First-principles data

crystal, space group, system, method, remark, result
GaAlB2P4, Pm, -, PBEsol, -, calculated minimum vertical band gap 0.485 eV
Cs2CaH2F2, "I4/mmm, tetragonal", -, r²SCAN+SOC, -, SOC-induced valence-band spin splitting 0.00 meV; spin-splitting parameter α of the valence band 0.00 eV Å; SOC-induced conduction-band spin splitting 0.00 meV; coefficient α of the linear-in-k spin splitting in the conduction band 0.00 eV Å
CaNi2Ga3, "Cmcm, orthorhombic", -, r2SCAN, "metallic, and in good metals electrons carry most of the heat", ratio of bulk modulus to shear modulus 2.11; longitudinal elastic wave velocity (vl) 5.00 km/s; shear wave velocity 2.69 km/s; mean sound speed 3.01 km/s; Debye temperature 354 K; minimum lattice contribution to the thermal conductivity 0.90 W/(m K)
Cs2Ni3S4, "P63/mmc, hexagonal", "S-site Cl, crystallographic site 4e at (0, 0, 0.15), synthesis conditions most favoring the defect", r²SCAN+rVV10 with HSE06 band edges, further charges may be stable, ΔEf(q = +1) with the Fermi energy at the VBM 0.92 eV; ΔEf(q = 0) with the Fermi energy at the VBM 1.98 eV; ΔEf(q = -1) with the Fermi energy at the VBM 3.56 eV